Computed values

ZnMoZrHf [P4mm] by MACE-MPA-0 (machine-learned potential) -> cell volume (Z = 1) 74.74 Å³
ZrSiC2 [P3m1] by LDA -> conventional cell volume 102.7 Å³, number of atoms in the cell 8, volume per atom 12.83 Å³
CuPdSi3Ge [R3m] by r2SCAN+rVV10 -> unit cell volume (hexagonal axes) 283.6 Å³, number of atoms in the cell 18
CrMo3B3 [Cmcm] by GGA-PBE -> cell volume 295.7 Å³, number of atoms in the cell 28
Ga2ZnS4 [P-3m1] by rev-vdW-DF2 -> conventional cell volume (Z = 2) 288.0 Å³
KAuC2 [P4/mmm] by SevenNet-0 (machine-learned potential) -> cell volume V 99.40 Å³, number of formula units Z 1
La3WO9B [P6_3] by r²SCAN -> unit cell volume (28 atoms) 380.2 Å³
LiCu3Al4Te8 [P-4] by r²SCAN -> unit-cell volume 446.7 Å³, number of formula units Z 1
AuAgCu2 [P2/m] by r²SCAN -> unit cell volume (Z = 1) 58.74 Å³, volume per atom 14.68 Å³
Sn2CGe [R3m] by SevenNet-0 (machine-learned potential) (remark: doubtful: it relaxed to a cell whose proportions differ from the given one's by over 8%) -> unit cell volume (hexagonal axes) 258.6 Å³, number of formula units Z 3
K3RbCs2At6 [Cm] by PET-MAD-S 1.6 (machine-learned potential) -> cell volume V 1332 Å³, number of formula units Z 2, volume per atom 55.52 Å³
cubic perovskite ZrPbO3 by GGA-PBE -> cell volume 73.23 Å³, number of atoms in the cell 5, volume per atom 14.65 Å³